First-principles data

Task: estimate the r²SCAN+rVV10 shifted to the HSE06 gap result for orthorhombic Ba₂HoInSe₅ [Cmc2₁, no. 36].
Answer: refractive index at 589 nm (along a) 2.75, refractive index at 589 nm (along b) 2.67 and refractive index at 589 nm (along c) 2.73

Task: estimate the r2SCAN result for HfCo2Zn [P4/mmm].
Answer: sizes of spin moments (with spin-orbit coupling, Co) 1.06 μB

Task: estimate the r2SCAN result for tetragonal AuLa₂Pt₄Si₃ [P-4m2, no. 115].
Answer: plasma frequency 4.33 eV, rms Fermi velocity 5.72 ×10⁵ m/s, resistivity times mean free path 15.7 ×10⁻¹⁶ Ω m², lowest plasma frequency 2.62 eV, highest plasma frequency 4.97 eV and resistivity times mean free path along best axis 11.9 ×10⁻¹⁶ Ω m²

Q: What does r2SCAN give for orthorhombic ordered In₀.₅Ga₀.₅Sn₂ [Immm, no. 71]?
A: The mean Bader basin volume (In) is 24.6 Å³, the mean Bader basin volume (Ga) is 22.5 Å³ and the mean Bader basin volume (Sn) is 27.2 Å³.